| Formula | Space group | Theory | Vanadium 3d density of states at the Fermi energy per eV per vanadium atom | Tungsten 5d density of states at the Fermi energy per eV per tungsten atom | Chromium 3d density of states at the Fermi energy per eV per chromium atom |
|---|---|---|---|---|---|
| intermetallic VW2Cr | P4/mmm, tetragonal | DFT (r2SCAN) | 0.40 | 0.21 | 0.43 |